Compound	Symmetry	Case	Theory	Result
NdNi4Cu	Cmmm	(010) surface plane	the study of adsorption in HSE06 (starting from r2SCAN's structures)	adsorption energy of O by HSE06 -1.72 eV
HgCd2ZnSe4	I-42m	(102) surface plane	the study of adsorption in HSE06 (starting from r2SCAN's structures)	adsorption energy of O by HSE06 2.41 eV; adsorption energy of S by HSE06 0.95 eV; adsorption energy of O less that of S by HSE06 1.46 eV
GaSb	-	(110) surface plane	the study of adsorption in HSE06 (starting from r2SCAN+rVV10's structures)	adsorption energy of O by HSE06 1.13 eV; adsorption energy of S by HSE06 -0.09 eV; adsorption energy of O less that of S by HSE06 1.219 eV